crystal, symmetry, theory, remark, result
In2S4Zn, "Imma, orthorhombic", PBE, -, unit cell volume 624.7 Å³; number of formula units Z 4
ordered Mg0.5Zn0.5Se, "P-4m2, tetragonal", PBEsol+D3(BJ), -, volume of the conventional unit cell (4 atoms) 94.61 Å³
Co4Ta5W, "P4/mmm, tetragonal", MACE-MPA-0 (machine-learned potential), -, unit cell volume (10 atoms) 148.0 Å³
MnFe2Pd, P63/mmc, r2SCAN, -, unit cell volume 109.2 Å³; number of formula units Z 2
C12H14ClN5O4, P-1, r2SCAN+rVV10, -, unit cell volume 656.6 Å³; number of formula units Z 2
Heusler MnNi2Ge, Fm-3m, MACE-MPA-0 (machine-learned potential), -, unit-cell volume 197.2 Å³; number of formula units Z 4
HfN4Ti3, "Cmmm, orthorhombic", LDA, -, volume of the unit cell 154.2 Å³; number of formula units Z 2; volume per atom 9.640 Å³
K2NaYF6, Fm-3m, PET-MAD-S 1.6+D3(BJ) (machine-learned potential), -, volume of the unit cell (40 atoms) 652.0 Å³
La3Cu4P4F2, I4/mmm, r2SCAN, -, volume of the unit cell 435.0 Å³; number of formula units Z 2
Cs2InBiI6, R3, SevenNet-0 (machine-learned potential), doubtful: it relaxed to a cell whose proportions differ from the given one's by over 8%, "cell volume (hexagonal axes, Z = 3) 1547 Å³"
CoNi6Pd2, "C2/m, monoclinic", SevenNet-0 (machine-learned potential), -, unit cell volume (18 atoms) 214.1 Å³
Bi3Ga4InP2, "R3m, rhombohedral", PET-MAD-S 1.6 (machine-learned potential), -, "unit cell volume (hexagonal axes, 30 atoms) 847.9 Å³; volume per atom 28.26 Å³"
HfNb2Mo3N6, P-62m, PET-OMat-S (machine-learned potential), -, volume of the unit cell 128.8 Å³; number of atoms in the cell 12; volume per atom 10.73 Å³
OV2, "P-3m1, trigonal", r2SCAN, -, volume of the conventional unit cell 31.17 Å³; number of formula units Z 1
HfO6Pb2Zr, "P4mm, tetragonal", PBEsol, -, conventional cell volume 142.1 Å³; number of formula units Z 1
ReS3TeZr, "P3m1, trigonal", LDA, -, unit cell volume 120.4 Å³; number of formula units Z 1
CrN3TiZr, "Imm2, orthorhombic", PBE, -, cell volume 123.8 Å³; number of formula units Z 2; volume per atom 10.31 Å³
CsLiAg2Br4, I222, BLYP, -, unit cell volume (16 atoms) 555.6 Å³; volume per atom 34.73 Å³
MgGa2Se4, P-42m, PBEsol, -, unit cell volume 173.9 Å³; number of atoms in the cell 7
B2 BeNi, -, PBE, -, unit cell volume (2 atoms) 17.83 Å³; volume per atom 8.915 Å³
HV2, "C2/m, monoclinic", PBEsol, -, cell volume V (Z = 2) 55.84 Å³
LaMg4Pd2, "Cmmm, orthorhombic", r2SCAN, -, volume of the unit cell 305.9 Å³; number of atoms in the cell 14
rock-salt SbSc, "Fm-3m, cubic", PBE, -, cell volume 203.1 Å³; number of formula units Z 4; volume per atom 25.39 Å³
Lu4NO3, "Pm-3m, cubic", TPSS, doubtful: the cell may not be fully relaxed, cell volume (8 atoms) 95.99 Å³
Li4I3Br, I-42m, PBE, -, unit cell volume 500.8 Å³; number of formula units Z 2
weberite-type La3NbO7, "Pnma, orthorhombic", r2SCAN, -, cell volume (Z = 4) 666.2 Å³
Y3GaC, Pm-3m, r2SCAN, -, cell volume V (5 atoms) 114.4 Å³
AlIn3As4, P-43m, PBEsol, -, cell volume 214.1 Å³; number of atoms in the cell 8
Al2B11O33ScV8, "R32, rhombohedral", r2SCAN, -, "volume of the unit cell (hexagonal axes, 165 atoms) 1464 Å³"
Cr6Ge3NbSn3, "P3m1, trigonal", MACE-MPA-0 (machine-learned potential), -, unit cell volume (13 atoms) 199.7 Å³
Ba3Lu4O9, R3, r2SCAN, -, "unit-cell volume (hexagonal axes, Z = 3) 775.1 Å³"
Ag3Cl7Np, "Cm, monoclinic", r2SCAN+U, -, unit cell volume 633.6 Å³; number of atoms in the cell 22